Simulation summary

tetragonal Pd7Bi2 (space group P4_2/mnm) by r2SCAN meta-GGA → permittivity at 633 nm (ε1) -7.6, permittivity at 633 nm (ε2) 21
rhombohedral Ca2La2Rh3 (space group R-3m) by r2SCAN meta-GGA → permittivity at 633 nm (ε1) -4.6, permittivity at 633 nm (ε2) 16
tetragonal Ba2MgIn4Sn3 (space group P-4m2) by r2SCAN meta-GGA → permittivity at 633 nm (ε1) -2.9, permittivity at 633 nm (ε2) 23
monoclinic La2MgCo (space group C2/m) by r2SCAN meta-GGA → permittivity at 633 nm (ε1) -3.2, permittivity at 633 nm (ε2) 18
tetragonal LaYAu4 (space group P4/mmm) by r2SCAN meta-GGA → permittivity at 633 nm (ε1) -2.0, permittivity at 633 nm (ε2) 15
tetragonal Sr2Mg4GaSn3 (space group P-4m2) by r2SCAN meta-GGA → permittivity at 633 nm (ε1) 9.8, permittivity at 633 nm (ε2) 13
Fe2P-type dinickel phosphide by r2SCAN meta-GGA → permittivity at 633 nm (ε2) 17
Sc2GeSb (space group Cmcm) by r2SCAN meta-GGA → permittivity at 633 nm (ε1) 8.5, permittivity at 633 nm (ε2) 16
Cu2PdAsSe4 (space group I-4) by r2SCAN meta-GGA → permittivity at 633 nm (ε1) 4.7, permittivity at 633 nm (ε2) 7.2
tetragonal Y4MgRh5 (space group P4/mmm) by r2SCAN meta-GGA → permittivity at 633 nm (ε1) -5.2, permittivity at 633 nm (ε2) 11
cubic Sc2RuCu (space group Fm-3m) by r2SCAN meta-GGA → permittivity at 633 nm (ε1) -1.4, permittivity at 633 nm (ε2) 13
tetragonal La2Pt4AlSi3 (space group P-4m2) by r2SCAN meta-GGA → permittivity at 633 nm (ε1) -2.5, permittivity at 633 nm (ε2) 10
tetragonal Ca2ScPd2 (space group P4/mbm) by r2SCAN meta-GGA → permittivity at 633 nm (ε1) -5.3, permittivity at 633 nm (ε2) 13
CaSc3Ga4 (space group P4/mmm) by r2SCAN meta-GGA → permittivity at 633 nm (ε1) 2.9, permittivity at 633 nm (ε2) 25
orthorhombic rhodium diselenide (space group Pnnm) by r2SCAN meta-GGA → permittivity at 633 nm (ε1) 13, permittivity at 633 nm (ε2) 12
monoclinic Ba3Pd2Bi4 (space group C2/m) by r2SCAN+rVV10 → permittivity at 633 nm (ε1) 2.7, permittivity at 633 nm (ε2) 12